First-principles data

[non-SCC DFTB (tight binding)] w-boron nitride: cell volume V = 25.48 Å³, number of atoms in the cell = 4
[r²SCAN+rVV10] K3Sc3PaS8 (space group R-3m, #166): cell volume V (hexagonal axes) = 1120 Å³, number of atoms in the cell = 45, volume per atom = 24.89 Å³
[SCAN] Ruddlesden-Popper strontium orthotitanate: cell volume V (14 atoms) = 188.9 Å³, volume per atom = 13.49 Å³
[PET-OMAD-S (machine-learned potential)] rock-salt strontium selenide (space group Fm-3m, #225): cell volume V = 238.0 Å³, number of formula units Z = 4
[r²SCAN] Ca3La3Ge4 (space group Amm2, #38): cell volume V = 557.8 Å³, number of atoms in the cell = 20
[HSE06+D3] cubic silicon hexaboride (remark: D3 may have made this false): cell volume V (7 atoms) = 68.04 Å³
[EAM (force field)] AuAg (space group R-3m, #166): cell volume V (hexagonal axes) = 100.6 Å³, number of formula units Z = 3
[r²SCAN] BaCa2Au2 (space group Cmc21): cell volume V = 634.5 Å³, number of formula units Z = 4, volume per atom = 31.72 Å³
[BLYP] GaNbO4 (gallium niobate) (space group F-43m, #216): cell volume V (Z = 4) = 630.0 Å³
[Stillinger-Weber (force field)] CdZnTe2 (space group P3m1, #156): cell volume V = 124.1 Å³, number of formula units Z = 1, volume per atom = 31.02 Å³
[r²SCAN] AlNbC2 (space group P63mc): cell volume V = 104.6 Å³, number of formula units Z = 2
[r²SCAN] Cd4MgS5 (space group I-4m2, #119): cell volume V = 497.0 Å³, number of formula units Z = 2, volume per atom = 24.85 Å³
[MACE-MPA-0 (machine-learned potential)] Fe8CuNi3 (space group P-3m1, #164): cell volume V = 141.3 Å³, number of formula units Z = 1
[CHGNet 0.3.0 (machine-learned potential)] rock-salt TaC (space group Fm-3m): cell volume V = 90.20 Å³, number of formula units Z = 4, volume per atom = 11.27 Å³
[PBE+U] Li3Fe3MnO8 (space group R-3m, #166): cell volume V (hexagonal axes, 45 atoms) = 447.3 Å³
[HSE] Rh5Al (space group P4/mmm, #123): cell volume V = 80.53 Å³, number of atoms in the cell = 6, volume per atom = 13.42 Å³